First-principles data

Formula, Space group, Theory, Result
chalcopyrite GaCuS₂, #122, PET-MAD-S 1.6 (machine-learned potential), conventional cell volume (Z = 4) 298.3 Å³; volume per atom 18.64 Å³
SrLiBO₃, #14, r²SCAN0, conventional cell volume (Z = 4) 277.2 Å³
h-BN, #194, r²SCAN+rVV10, conventional cell volume 35.34 Å³; number of atoms in the cell 4; volume per atom 8.834 Å³
GaIn₄Sb₅, #160, PET-OMAD-S (machine-learned potential), conventional cell volume (hexagonal axes) 1002 Å³; number of atoms in the cell 30
Tl₂Ni₃S₂, #166, r2SCAN, "conventional cell volume (hexagonal axes, Z = 3) 361.8 Å³"
elpasolite CuKCs₂F₆, -, LDA, conventional cell volume (40 atoms) 655.5 Å³
Nb5W3, P4/mmm, HSE06, conventional cell volume (Z = 1) 135.6 Å³
Ni₂MgP₂, #139, PET-OMat-S (machine-learned potential), conventional cell volume 133.9 Å³; number of atoms in the cell 10
ZrSiAs, #129, r2SCAN, conventional cell volume 109.0 Å³; number of formula units Z 2
α′-Ag3In, Pm-3m, PET-OMAD-S (machine-learned potential), conventional cell volume (4 atoms) 71.04 Å³; volume per atom 17.76 Å³
Ca₂NaAsO, #123, mBEEF, conventional cell volume (5 atoms) 98.94 Å³
BaSbO₂Cl, #129, r²SCAN+rVV10, conventional cell volume 197.5 Å³; number of formula units Z 2
fluorite-type Al₂Pt, -, PBEsol, conventional cell volume (12 atoms) 204.6 Å³
LiLaSb, P63/mmc, r²SCAN+rVV10, conventional cell volume 155.0 Å³; number of formula units Z 2; volume per atom 25.84 Å³
Mg₂Rh₆CaSr₃, #160, r2SCAN, "conventional cell volume (hexagonal axes, 36 atoms) 708.2 Å³"
Zr2AlC MAX phase, P63/mmc, PET-OMat-S (machine-learned potential), conventional cell volume (8 atoms) 139.1 Å³; volume per atom 17.39 Å³
WZrBaN₄, #4, r2SCAN, conventional cell volume (14 atoms) 233.1 Å³; volume per atom 16.65 Å³
B1 ZrC, -, PBEsol, conventional cell volume 101.8 Å³; number of formula units Z 4; volume per atom 12.72 Å³
NbCoNiAl, F-43m, PET-OMat-S (machine-learned potential), conventional cell volume 213.2 Å³; number of atoms in the cell 16
Ge5Si, P-3m1, r²SCAN+rVV10, conventional cell volume 264.9 Å³; number of atoms in the cell 12
Pb₃SnF₄Br₄, #8, rVV10, conventional cell volume (24 atoms) 644.9 Å³; volume per atom 26.87 Å³
SnSb3, Pmm2, r2SCAN, conventional cell volume (Z = 1) 121.8 Å³
WSnSe₅, #107, PET-OMAD-S (machine-learned potential), conventional cell volume (Z = 2) 631.0 Å³; volume per atom 45.07 Å³
CaSbSe2F, P4/nmm, PET-MAD-S 1.6+D3(BJ) (machine-learned potential), conventional cell volume (Z = 2) 223.8 Å³; volume per atom 22.38 Å³